1. UNBr (P4/nmm): r²SCAN+rVV10 stacking period per layer in the parent crystal 7.59 Å, minimum interatomic separation between neighbouring layers 3.54 Å
2. AsS (Pbcn): r²SCAN+rVV10 stacking period per layer in the parent crystal 5.17 Å, minimum interatomic separation between neighbouring layers 3.34 Å
3. monoclinic Nb3IrS8 (C2/c): r²SCAN+rVV10 stacking period per layer in the parent crystal 5.91 Å, minimum interatomic separation between neighbouring layers 3.20 Å
4. monoclinic C18H6Ag2N14 (P2_1/c): r²SCAN+rVV10 stacking period per layer in the parent crystal 5.45 Å, minimum interatomic separation between neighbouring layers 2.41 Å